Computed values

* Mg2AgAlGe2 (P-4m2, tetragonal): PBE cell volume (6 atoms) 116.4 Å³, volume per atom 19.40 Å³
* SrNi2Ge2 (I4/mmm, tetragonal): PBE cell volume (10 atoms) 182.5 Å³
* Ga5B3N7As (P3m1, trigonal): rVV10 cell volume 177.5 Å³, number of atoms in the cell 16
* TaNbCo4B4 (Cmmm, orthorhombic): optB86b-vdW cell volume 191.8 Å³, number of formula units Z 2
* Zr3Si3N8 (Pm): PBEsol cell volume 189.0 Å³, number of formula units Z 1
* BaCa2S3 (Immm, orthorhombic): BLYP cell volume (12 atoms) 349.7 Å³
* Ag7Cu2 (I4/mmm): EAM (force field) cell volume 290.7 Å³, number of formula units Z 2
* AuSb3 (R-3m): r2SCAN+rVV10 cell volume (hexagonal axes, 12 atoms) 306.2 Å³, volume per atom 25.52 Å³
* Hf3ZrN (Pm-3m, cubic): HSE06 cell volume (5 atoms) 92.21 Å³
* In4NPAs2 (I-4, tetragonal): PBEsol+D3(BJ) cell volume (16 atoms) 368.7 Å³, volume per atom 23.04 Å³
* Pb2GeTe3 (Immm, orthorhombic): PBEsol cell volume (Z = 2) 369.9 Å³
* K2AgBiSb2 (P-4m2): PBEsol cell volume 198.1 Å³, number of formula units Z 1